- Nb(110) on CaZrO3(001) (orthorhombic perovskite structure): r2SCAN+rVV10 (remark: this method failed a lab check: a work of adhesion's change between two substrates) work of separation 2.03 J/m², work of adhesion (at most twice the metal's surface energy) 2.03 J/m², contact angle 100 degrees
- RbF(100) [Fm-3m]/SrN6(011) [Fddd]: r2SCAN+rVV10 work of separation 0.248 J/m², shortest distance across 2.35 Å, interface dipole -1.08 eV
- Co(100) [Fm-3m]/BaCO3(101) [Pnma]: r2SCAN+rVV10 (remark: this method failed a lab check: work of separation) work of separation 0.596 J/m²
- Pnma FeB(110) on Fm-3m MnO(100): r2SCAN+rVV10 (remark: this method failed a lab check: work of separation) work of separation 1.60 J/m²
- P63/mmc Cd(0001) on Fm-3m ZrO2(111): r2SCAN+rVV10 (remark: this method failed a lab check: work of separation) work of separation 0.46 J/m²
- CdSiAs2(110) [I-42d]/NaYS2(0001) [R-3m]: r2SCAN+rVV10 work of separation 0.28 J/m², shortest distance across 2.64 Å, interface dipole 1.59 eV
- BaTiO3(11-20) [R3m]/CdZnTe2(100) [P-4m2] [zincblende (110)]: r2SCAN+rVV10 work of separation 0.622 J/m², shortest distance across 1.92 Å, interface dipole -0.555 eV
- BaSnO3(110) [Pm-3m]/BiInO3(010) [Pna21], lattice match 2: r2SCAN+rVV10 work of separation 2.52 J/m², shortest distance across 2.09 Å, interface dipole 0.0390 eV
- GaAs(110) [F-43m]/B(11-20) [R-3m]: r2SCAN+rVV10 work of separation 1.71 J/m², shortest distance across 2.00 Å, interface dipole 0.256 eV
- PtCoO2(0001) [R-3m]/LaAlO3(0001) [R-3c]: r2SCAN+rVV10 (remark: this method failed a lab check: work of separation) work of separation 2.22 J/m²
- InGaP2(100) [P-4m2] [zincblende (110)]/Tb2O2Te(103) [I4/mmm]: r2SCAN+rVV10 work of separation 0.74 J/m², shortest distance across 2.27 Å, interface dipole 1.04 eV
- TbHg(100) [Pm-3m]/MoC(10-11) [P-6m2]: r2SCAN+rVV10 work of separation 3.73 J/m², shortest distance across 2.46 Å, contact potential -0.678 eV
- CaTi2O4(001) [Cmcm]/BaSnO3(100) [Pm-3m]: r2SCAN+rVV10 (remark: this method failed a lab check: work of separation) work of separation 2.68 J/m²
- P63/mcm Zr5Ge3(0001) on I4/mmm MoSi2(110): r2SCAN+rVV10 work of separation 3.21 J/m², shortest distance across 2.35 Å, contact potential -1.32 eV
- ZnGa2S4(100) [I-4]/ZnS(100) [F-43m]: r2SCAN+rVV10 work of separation 1.89 J/m², shortest distance across 2.23 Å, interface dipole -0.580 eV
- ZnSb2O6(100) [P42/mnm]/TiO2(100) [P42/mnm]: r2SCAN+rVV10 work of separation 2.73 J/m², shortest distance across 1.91 Å, interface dipole 0.617 eV